Computed values

formula	space group	functional	average distance between Ti and its 15 nearest neighbours [angstrom]
orthorhombic HfTiGe	Ima2, no. 46	r²SCAN	3.118